First-principles data

amorphous Si61Sr20Al19 oxide by r2SCAN+rVV10 (remark: a learned potential made the glass) => mean Born charge (Al) 2.60 e, mean Born charge (O) -1.69 e, mean Born charge (Si) 3.10 e, mean Born charge (Sr) 2.42 e
TiNbBiSiOx glass (Ti:Nb:Bi:Si = 58:23:14:5) by r2SCAN+rVV10 (remark: a learned potential made the glass) => mean Born charge (Bi) 4.63 e, mean Born charge (Nb) 6.27 e, mean Born charge (O) -2.63 e, mean Born charge (Si) 4.13 e, mean Born charge (Ti) 5.23 e